DFT results

Sr3BN3 (space group P4/mmm), B(N), 2g site at (0, 0, 0.34) | r2SCAN with HSE06 band edges (remark: further charges may be stable) | number of unpaired electrons (q = -1) 1 | number of unpaired electrons (q = -2) 0.00
EuO (space group Fm-3m) | DFT-r2SCAN | shear elastic modulus 65.6 GPa | E 163 GPa | Poisson's ratio ν 0.24 | ρ_calc 8.68 g/cm3 | modulus of hydrostatic compression 105 GPa | elastic anisotropy index Aᵁ 0.22; vs experiment: density 8.197 g/cm³, bulk modulus 92 GPa